- ReTe2Cl12 (No. 2): r2SCAN+rVV10 magnitude of the spin contribution to the rhenium magnetic moment in the presence of SOC 1.71 μ_B
- PuHSe (No. 187): DFT-r2SCAN magnitude of the spin contribution to the plutonium magnetic moment in the presence of SOC 4.10 μ_B, net spin moment μ_S from a spin-orbit calculation 4.83 μB per formula unit
- CsAcW2O7 (No. 123): r2SCAN+U magnitude of the spin contribution to the tungsten magnetic moment in the presence of SOC 0.31 μ_B
- Rb2NaPuCl6 (No. 14): r2SCAN+rVV10 magnitude of the spin contribution to the plutonium magnetic moment in the presence of SOC 4.54 μ_B, net spin moment μ_S from a spin-orbit calculation 4.86 μB per formula unit
- CoCmO3 (R-3c): r2SCAN+U absolute local spin moment on curium including SOC 6.20 μ_B
- MnTeS (No. 10): r2SCAN+rVV10 magnitude of the spin contribution to the manganese magnetic moment in the presence of SOC 3.36 μ_B, magnitude of the spin contribution to the tellurium magnetic moment in the presence of SOC 0.20 μ_B, net spin moment μ_S from a spin-orbit calculation 3.16 μB per formula unit
- PbEuBr4 (No. 166): r2SCAN+rVV10 magnitude of the spin contribution to the europium magnetic moment in the presence of SOC 6.84 μ_B, net spin moment μ_S from a spin-orbit calculation 6.94 μB per formula unit
- Eu2YbAsCl3 (No. 123): r2SCAN+rVV10 magnitude of the spin contribution to the europium magnetic moment in the presence of SOC 6.78 μ_B, net spin moment μ_S from a spin-orbit calculation 14.00 μB per formula unit